DFT results

## KFe(NO3)(PO4) (#2)
r²SCAN+U results
electric field gradient V_zz at P: -0.45 ×10²¹ V/m²
quadrupole asymmetry parameter for phosphorus: 0.17
electric field gradient V_zz at N: 0.46 ×10²¹ V/m²
quadrupole asymmetry parameter for nitrogen: 0.52
modulus of the nitrogen nuclear quadrupole coupling e²Qq/h: 0.226 MHz
highest nuclear quadrupole resonance frequency of nitrogen: 0.199 MHz

## Fe6CoRh (Cmmm)
r²SCAN results
electric field gradient V_zz at Co: -0.73 ×10²¹ V/m²
quadrupole asymmetry parameter for cobalt: 0.40
modulus of the cobalt nuclear quadrupole coupling e²Qq/h: 7.44 MHz
highest nuclear quadrupole resonance frequency of cobalt: 1.57 MHz
electric field gradient V_zz at Rh: 2.23 ×10²¹ V/m²
quadrupole asymmetry parameter for rhodium: 0.40

## CoNiPd4 (#65)
r²SCAN results
electric field gradient V_zz at Co: -3.61 ×10²¹ V/m²
quadrupole asymmetry parameter for cobalt: 0.10
modulus of the cobalt nuclear quadrupole coupling e²Qq/h: 36.7 MHz
highest nuclear quadrupole resonance frequency of cobalt: 7.85 MHz
electric field gradient V_zz at Ni: 3.55 ×10²¹ V/m²
quadrupole asymmetry parameter for nickel: 0.81

## Y2Sc4Au3C3 (#15)
r²SCAN results
electric field gradient V_zz at Y: 1.83 ×10²¹ V/m²
quadrupole asymmetry parameter for yttrium: 0.09

## RhBiP (P21/c)
r²SCAN results
electric field gradient V_zz at P: -5.08 ×10²¹ V/m²
quadrupole asymmetry parameter for phosphorus: 0.40

## cubic perovskite SrTaO3
r²SCAN results
electric field gradient V_zz at Sr: 0.00 ×10²¹ V/m²
electric field gradient V_zz at Ta: 0.00 ×10²¹ V/m²
electric field gradient V_zz at O: 0.17 ×10²¹ V/m²
quadrupole asymmetry parameter for oxygen: 0.00
modulus of the oxygen nuclear quadrupole coupling e²Qq/h: 0.103 MHz
highest nuclear quadrupole resonance frequency of oxygen: 0.031 MHz

## SrAg4Ga2 (#136)
r²SCAN results
electric field gradient V_zz at Ga: 3.47 ×10²¹ V/m²
quadrupole asymmetry parameter for gallium: 0.83
modulus of the gallium nuclear quadrupole coupling e²Qq/h: 14.3 MHz
highest nuclear quadrupole resonance frequency of gallium: 7.96 MHz

## La6FeNiIn2 (#107)
r²SCAN results
electric field gradient V_zz at Fe: 2.37 ×10²¹ V/m²
quadrupole asymmetry parameter for iron: 0.00
electric field gradient V_zz at Ni: -2.15 ×10²¹ V/m²
quadrupole asymmetry parameter for nickel: 0.00
modulus of the nickel nuclear quadrupole coupling e²Qq/h: 8.42 MHz
highest nuclear quadrupole resonance frequency of nickel: 4.21 MHz

## TlCaCrF6 (Imma)
r²SCAN+U results
electric field gradient V_zz at Cr: 5.16 ×10²¹ V/m²
quadrupole asymmetry parameter for chromium: 0.01
modulus of the chromium nuclear quadrupole coupling e²Qq/h: 18.7 MHz
highest nuclear quadrupole resonance frequency of chromium: 9.36 MHz

## C17H18N2OS (#2)
r²SCAN+rVV10 results
electric field gradient V_zz at O: -15.1 ×10²¹ V/m²
quadrupole asymmetry parameter for oxygen: 0.13
modulus of the oxygen nuclear quadrupole coupling e²Qq/h: 9.34 MHz
highest nuclear quadrupole resonance frequency of oxygen: 2.79 MHz
electric field gradient V_zz at S: 20.1 ×10²¹ V/m²
quadrupole asymmetry parameter for sulfur: 0.84

## ScNb(PO4)2(SO4) (#9)
r²SCAN results
electric field gradient V_zz at Sc: 4.35 ×10²¹ V/m²
quadrupole asymmetry parameter for scandium: 0.19
modulus of the scandium nuclear quadrupole coupling e²Qq/h: 23.1 MHz
highest nuclear quadrupole resonance frequency of scandium: 4.94 MHz
electric field gradient V_zz at Nb: -8.07 ×10²¹ V/m²
quadrupole asymmetry parameter for niobium: 0.50

## Pb6Sb2O13 (Imm2)
r²SCAN results
electric field gradient V_zz at Sb: 6.88 ×10²¹ V/m²
quadrupole asymmetry parameter for antimony: 0.29
modulus of the antimony nuclear quadrupole coupling e²Qq/h: 90.4 MHz
highest nuclear quadrupole resonance frequency of antimony: 26.7 MHz